First-principles data

With r²SCAN, we obtain for Cu2La2AsO2S in P4mm an average volume per atom of 18 Å³/atom.
Calculations on UKRbCl6 in P-31c with HSE yield a calculated direct gap E_g^dir of 3.33 eV.
Calculations on I4/mmm VNi3(112) on Fm-3m NiSi2(111) with r2SCAN+rVV10 yield a work of separation per unit area of 3.82 J m-2, a smallest cross-interface atomic separation of 2.13 Å and a contact potential of 0.44 eV.
With optB88-vdW, we obtain for ZnMgLi2N2 in R3m a formation energy per atom of -0.8 eV/atom.
With PET-MAD-S 1.6 (machine-learned potential), we obtain for Al9NbTi2 in C2/m a compression modulus of 106 GPa.
Calculations on the (110) facet of Mn5Si2 in P41212 (terminated by Mn8Si2 over Mn) with r²SCAN yield a surface energy per unit area of 1.6 J m-2.
Calculations on HfSbS4 in C2/m with r2SCAN+rVV10 yield a C44 of 42.7 GPa, a C55 of 31.1 GPa, a C66 of 15.9 GPa, a C15 of -12.2 GPa, a C25 of -9.6 GPa and a C35 of -36.1 GPa.
With r2SCAN with spin–orbit coupling, we obtain for CdSb in Pbca an energy separation of the spin-split valence bands of 0.00 meV, a VB spin-splitting coefficient α of 0.00 eV Å, a spin-orbit-induced spin splitting in the conduction band of 0.00 meV and a conduction-band spin-splitting coefficient α of 0.00 eV Å.
With r²SCAN, we obtain for PdCaSr3 in C2/m an average volume per atom of 43 Å³/atom.
With r2SCAN+rVV10, we obtain for GePO3F in P21/c a germanium electric field gradient (V_zz) of -17.0 ×10²¹ V/m², an asymmetry parameter η of the Ge EFG tensor of 0.18, an absolute value of eQV_zz/h at the germanium nucleus of 80.4 MHz, a highest zero-field quadrupole resonance frequency of the Ge nuclei of 13.4 MHz, a phosphorus electric field gradient (V_zz) of 5.61 ×10²¹ V/m² and an asymmetry parameter η of the P EFG tensor of 0.08.
Calculations on Mg on Sn's site in Mg4SnSe6 in Cc with DD-RSH-CAM (remark: further charges may be stable) yield an ε(0/2-) − E_v of 1.84 eV and an E_c − ε(0/2-) of 1.49 eV.
With the RPA on the bulk modulus (on r2SCAN's orbitals), we obtain for Heusler ScPd2In in Fm-3m a RPA bulk modulus of 137.1 GPa.
With HSE, we obtain for the (001) surface of alpha-TeVO4 in P21/c (12.1 Å film) a calculated band gap of 2.8 eV.
Calculations on EuLiPS4 in I41/acd (at T = 300 K) with r²SCAN yield a lattice thermal conductivity along the a axis within a single 100 nm grain of 0.88 W/mK, a κ_L along b in a single 100 nm grain of 0.88 W/mK and a phonon thermal conductivity in the c direction inside one 100 nm grain of 0.60 W/mK.
With r²SCAN, we obtain for Co2Cr3N in P4132 a formation energy per atom of -0.1 eV/atom.
With r²SCAN, we obtain for Sm2O2S in P-3m1 a max. polar LO freq. of 544 cm⁻¹.